Ba5ZnAl5 (space group P-6m2) by DFT-r2SCAN → net magnetic moment 0.00 μB/atom
rhombohedral BeMo₂CN₂ (space group R3m, no. 160) by DFT-r2SCAN → net magnetic moment 0.00 μB/atom
monoclinic Si₃S₄ (space group C2, no. 5) by r2SCAN+rVV10 → net magnetic moment 0.00 μB/atom
Mn6Cu3Ga (space group C2) by DFT-r2SCAN → net magnetic moment 0.38 μB/atom
tetragonal RuCo₈ (space group I4/mmm, no. 139) by DFT-PBEsol → net magnetic moment 1.51 μB/atom
NaGaGe₂O₆ pyroxene by DFT-r2SCAN → net magnetic moment 0.00 μB/atom
monoclinic Ca₂RuO₄ (space group P2₁/c, no. 14) by DFT-r2SCAN → net magnetic moment 0.29 μB/atom
orthorhombic CrRh₂ (space group Cmcm, no. 63) by DFT-r2SCAN → net magnetic moment 0.00 μB/atom
tetragonal Sr₃BO₅ (space group I4/mcm, no. 140) by DFT-r2SCAN → net magnetic moment 0.11 μB/atom
monoclinic HgZn₂(SH)S₂Cl (space group P2₁/m, no. 11) by HSE06+D3 → net magnetic moment 0.00 μB/atom
Ba2SrMnS6 (space group Fm-3m) by DFT-r2SCAN → net magnetic moment 0.38 μB/atom
tetragonal TiNb₃ (space group P4/mmm, no. 123) by DFT-r2SCAN → net magnetic moment 0.00 μB/atom
SrHg3Ti4O12 (space group R3) by r2SCANh → net magnetic moment 0.00 μB/atom
hexagonal Ni₇Au₂ (space group P6̄2m, no. 189) by DFT (LDA) → net magnetic moment 0.45 μB/atom
monoclinic V₅S₈ (space group C2/m, no. 12) by DFT-r2SCAN → net magnetic moment 0.00 μB/atom
MnBPO4(OH)2 (space group P3121) by r2SCAN+U → net magnetic moment 0.00 μB/atom
Rh2TiS4 (space group C2/m) by DFT-r2SCAN → net magnetic moment 0.00 μB/atom
TiMo2Co (space group Imm2) by DFT-HSE06 → net magnetic moment 0.39 μB/atom
tetragonal LiFeGaF₆ (space group P4₂nm, no. 102) by r2SCAN+U → net magnetic moment 0.00 μB/atom
triclinic Y₄Ni₃MnO₁₂ (space group P1̄, no. 2) by r2SCAN+U → net magnetic moment 0.35 μB/atom
hexagonal Nb₂Te₃ (space group P6₃/mmc, no. 194) by rev-vdW-DF2 → net magnetic moment 0.00 μB/atom
monoclinic Fe₂Co (space group P2₁/m, no. 11) by DFT-r2SCAN → net magnetic moment 2.42 μB/atom
cubic GdN (space group Fm3̄m, no. 225) by B3LYP → net magnetic moment 3.50 μB/atom; vs experiment: saturation moment per atom 3.3 μB (0 K)
tetragonal CuMg₁₄FeO₁₆ (space group P4/mmm, no. 123) by r2SCAN+U → net magnetic moment 0.12 μB/atom
tetragonal V₃Mn₂Al (space group P4mm, no. 99) by DFT-r2SCAN → net magnetic moment 0.43 μB/atom
cubic OsPd₁₂Pt₁₂Cu₇ (space group Pm3̄m, no. 221) by revTPSS → net magnetic moment 0.00 μB/atom
tetragonal SrEuAg₂Te₂F₂ (space group P4mm, no. 99) by DFT-r2SCAN → net magnetic moment 0.88 μB/atom
rhombohedral Y₅Tl₂B₈ (space group R3̄m, no. 166) by r2SCAN+rVV10 → net magnetic moment 0.00 μB/atom
tetragonal YTiCo₂ (space group P4/mmm, no. 123) by DFT-r2SCAN → net magnetic moment 0.00 μB/atom
orthorhombic TaCoRuCu (space group Pmmm, no. 47) by DFT-r2SCAN → net magnetic moment 0.00 μB/atom
NiPt2B (space group Pnma) by DFT-r2SCAN → net magnetic moment 0.14 μB/atom
tetragonal MnRh₄ (space group I4/m, no. 87) by DFT-r2SCAN → net magnetic moment 0.00 μB/atom